First-principles data

Q: What does r2SCAN+rVV10 give for CsTa2S4 in Pnnm?
A: The ΔE_hull is 0.0 meV per atom, the energy of cohesion is 5.65 eV/atom, the D(E_F) is 0.33 per eV per atom, the unrenormalised electronic heat capacity coefficient is 5.46 mJ/(mol K²), the volumetric mass density is 6.07 g/cm3 and the spin-orbit-corrected formation energy per atom is -1.392 eV/atom.

Q: What does r2SCAN+rVV10 give for Sr5IrSnN2 in P4/mmm?
A: The ΔE_hull is 15 meV per atom, the energy of cohesion is 4.12 eV/atom, the D(E_F) is 0.15 per eV per atom, the unrenormalised electronic heat capacity coefficient is 3.24 mJ/(mol K²), the volumetric mass density is 5.20 g/cm3 and the spin-orbit-corrected formation energy per atom is -0.744 eV/atom.